DFT results

Compound & Space group & Theory & Remark & Result \\
\hline
YScH4Cl2 & Pm, No. 6 & r2SCAN+rVV10 & - & unit cell volume (8 atoms) 105.0 Å³ \\
B2 AuZn & Pm-3m & LDA & - & cell volume 29.64 Å³; number of atoms in the cell 2 \\
Rb3SmTb2S6 & C2/m, No. 12 & r2SCAN+rVV10 & - & unit cell volume 659.8 Å³; number of formula units Z 2 \\
LaNi4Cu & F-43m, No. 216 & GGA-PBEsol & - & unit cell volume (Z = 4) 328.6 Å³; volume per atom 13.69 Å³ \\
Ba2SrHf3O9 & P4/mmm, No. 123 & GGA-PBE & - & unit cell volume 220.3 Å³; number of formula units Z 1 \\
La3Pd3Bi4 & I-43d, No. 220 & r2SCAN+rVV10 & - & cell volume V (40 atoms) 1050 Å³ \\
ordered PbSe0.5Te0.5 & R-3m, No. 166 & GGA-PBE & - & cell volume V (hexagonal axes) 389.3 Å³; number of atoms in the cell 12 \\
ordered BeGe0.5Si0.5P2 & I-4, No. 82 & r²SCAN & - & unit-cell volume 273.3 Å³; number of atoms in the cell 16 \\
ZrAu4 & I4/m & HSE & - & unit cell volume 179.5 Å³; number of atoms in the cell 10 \\
3R β-CuCNS & R3m & r²SCAN & - & unit-cell volume (hexagonal axes, 12 atoms) 203.3 Å³ \\
ordered ZnSn0.5Si0.5As2 & I-4, No. 82 & r²SCAN & - & unit cell volume 373.3 Å³; number of atoms in the cell 16 \\
VSe & P63/mmc & GGA-PBE & not the ground state; doubtful & volume of the unit cell 71.00 Å³; number of formula units Z 2 \\
Na2Cd2PSb & Cm, No. 8 & r²SCAN & - & unit-cell volume 296.5 Å³; number of formula units Z 2 \\
C & Fd-3m, No. 227 & r²SCAN & - & volume of the unit cell 45.21 Å³; number of atoms in the cell 8 \\
Cr2GeC MAX phase & - & revPBE & - & volume of the unit cell 91.92 Å³; number of atoms in the cell 8 \\
ScAgAl & Amm2, No. 38 & optPBE-vdW & - & unit-cell volume 114.9 Å³; number of atoms in the cell 6 \\